hexagonal Hf6CoSb2 (hafnium cobalt antimonide) (P-62m, #189) was studied in the bands' velocities (r2SCAN, with PBEsol's spin-orbit correction), where its ħω_p (r2SCAN, incl. any SOC correction) equals 3.29 eV.
rhombohedral Pd-Pt-Ag compound Pd2PtAg (R-3m, #166) (spin-orbit: if heavy) was studied in the bands' velocities (r2SCAN, with PBEsol's spin-orbit correction), where its ħω_p (r2SCAN, incl. any SOC correction) equals 5.72 eV.
orthorhombic Sr-Pd-Pt compound Sr2PdPt2 (Immm, #71) was studied in the bands' velocities (r2SCAN, with PBEsol's spin-orbit correction), where its ħω_p (r2SCAN, incl. any SOC correction) equals 3.04 eV.